Calculated properties

Task: estimate the r²SCAN result for the Cu(i) defect in amorphous WO3 (averaged over sites) (remark: the same calculation in HSE06 failed its lab check; a learned potential made the glass).
Answer: ε(2+/+) − Ev 1.52 eV, ε(+/0) − Ev 2.63 eV, acceptor ionization energy (0/-) 2.68 eV and ε(+/-) − Ev 2.65 eV

Q: What does r²SCAN+rVV10 give for La2NiSb [Pnma, orthorhombic]?
A: The free-carrier plasma frequency is 0.81 eV, the √⟨v_F²⟩ is 1.69 ×10⁵ m/s, the resistivity–mean free path product (ρλ) is 140 ×10⁻¹⁶ Ω m², the ωp,min is 0.62 eV, the largest principal value of ωp is 0.97 eV and the resistivity × MFP along the best axis is 104 ×10⁻¹⁶ Ω m².

Task: estimate the Eliashberg theory (on r²SCAN's linear response, with PBEsol's spin-orbit correction) result for Ba2GaSn3 [Cm, monoclinic].
Answer: ξ0 (clean limit, r2SCAN + any SOC correction) 236 nm, λ⟨ω²⟩ (r2SCAN, with any SOC correction) 62 meV² and logarithmic average phonon frequency ω_log 8.6 meV

Q: What does r²SCAN+rVV10 give for CH5FO4PSc [P2_12_12_1, orthorhombic]?
A: The bulk modulus B is 24 GPa.

Q: What does r²SCAN give for SrCu3S3 [P6_3/m, hexagonal]?
A: The DOS at the Fermi level is 0.34 per eV per atom.

Q: What does HSE06 give for an I-42d CuAlTe2(110)/F-43m CdSe(110) heterostructure?
A: The hole barrier from CuAlTe2 into CdSe is 1.04 eV.

Q: What does r²SCAN+SOC give for SrCuCrSe3 [Cmcm, orthorhombic]?
A: The μ₀M_spin is 0.27 T.

Q: What does PBEsol give for InZrCu4 [F-43m, cubic]?
A: The minimum optical phonon frequency ω_min at the Γ point (imaginary modes negative) is 101.1 cm^-1.

Task: estimate the r²SCAN result for WNi6Ir [Fmmm].
Answer: volume per atom 12 Å³/atom

Task: estimate the PBEsol result for ordered Mg0.5Cd0.25Zn0.25S [Cm, monoclinic].
Answer: calculated Eg 2.2 eV

Q: What does r²SCAN+U give for MgAl4V3B4O16 [Pm, monoclinic]?
A: The largest site-resolved magnetic moment is 2.25 μ_B, the magnetisation μ0M is 0.00 T and the energy change from FM to the most stable non-FM ordering is -17 meV per magnetic atom.

Task: estimate the r²SCAN result for Sc6ZrIn [P4/mmm, tetragonal] (remark: metallic, and in good metals electrons carry most of the heat).
Answer: Pugh's ductility index (B/G) 1.78, longitudinal elastic wave velocity (vl) 5.18 km/s, shear-wave speed cs 2.93 km/s, average sound velocity 3.26 km/s, Debye characteristic temperature 337 K and κph,min 0.74 W m⁻¹ K⁻¹

Q: What does HSE06 give for Mg6SeS5 [C2/m]?
A: The calculated minimum direct band gap is 3.63 eV, the bandgap calculated with spin–orbit coupling (SOC) is 3.48 eV, the ρ is 2.96 g/cm3 and the E_hull (compound itself excluded from the hull) is 10 meV per atom.

Q: What does HSE06 give for CuSbTeSe [Pnma, orthorhombic]?
A: The volume per atom is 27 Å³/atom.

Task: estimate the r²SCAN result for Ca2Cu2Ag [C2/c].
Answer: partial DOS of Ca 3d states at EF per eV and Ca atom 0.39, partial DOS of Cu 3d states at EF per eV and Cu atom 0.064 and partial DOS of Ag 4d states at EF per eV and Ag atom 0.029

Q: What does r²SCAN with HSE06 band edges give for the Al(Sn) defect in Sn(SO3)2 [P2_1/c, monoclinic] (remark: further charges may be stable)?
A: The acceptor ionization energy (0/-) is 1.93 eV and the Ec − ε(0/-) is 2.45 eV.

Task: estimate the r²SCAN+SOC result for hole carriers in Ca3SiO [Pm-3m, cubic] (remark: The undoped crystal's own electrons and holes change the coefficient by 10 μV/K or more up to 10¹⁸ per cm³ at 300 K, up to 10¹⁹ at 600 K and up to 10¹⁹ at 900 K, and the second set's often at heavier doping and lower temperature too. Those values hang on the gap, and on giving electrons and holes the same relaxation time. r2SCAN usually makes a gap too narrow. HSE06 gives these bands a gap of 0.46 eV).
Answer: Seebeck coefficient α for a doping density of 1e+18/cm³ at 600 K 77 μV/K, Seebeck coefficient α for a doping density of 1e+19/cm³ at 600 K 229 μV/K and Seebeck coefficient α for a doping density of 1e+20/cm³ at 600 K 115 μV/K

Q: What does PBEsol give for the (110) surface of Sc2Ti2ReIn [P4/mmm]?
A: The specific surface energy is 1.6 J/m^2.

Q: What does r²SCAN give for ZrV2B6 [P6/mmm]?
A: The formation energy is -0.8 eV per atom.

Task: estimate the r²SCAN+U result for CaGa2MoO6 [C2/c, monoclinic].
Answer: band gap pressure coefficient 5.2 meV/GPa, calculated band-gap deformation potential dE_g/d ln V -0.82 eV, calculated logarithmic volume derivative of the minimum direct bandgap -0.82 eV, logarithmic volume derivative of the magnetic moment 0.25 and bulk modulus 157 GPa

Q: What does r²SCAN give for TiCrAl6 [P4/mmm, tetragonal]?
A: The free-carrier plasma frequency is 4.24 eV, the √⟨v_F²⟩ is 5.85 ×10⁵ m/s, the resistivity–mean free path product (ρλ) is 19.0 ×10⁻¹⁶ Ω m², the ωp,min is 4.06 eV, the largest principal value of ωp is 4.32 eV and the resistivity × MFP along the best axis is 18.0 ×10⁻¹⁶ Ω m².

Task: estimate the r²SCAN+rVV10 result for the Pm-3m LiTl(110)/R-3c RhF3(01-12) interface (remark: this method failed a lab check: work of separation).
Answer: work per unit area to separate the interface into two free surfaces 2.64 J/m^2

Task: estimate the r²SCAN result for EuPd2As2 [I4/mmm, tetragonal].
Answer: avg. Bader charge (Eu) 1.42 e, avg. Bader charge (Pd) -0.31 e and avg. Bader charge (As) -0.40 e

Task: estimate the r²SCAN result for Ca3Ag4Sn2 [C2/m, monoclinic].
Answer: principal EFG component Vzz at the Sn site 16.9 ×10²¹ V/m² and η of the EFG at Sn 0.03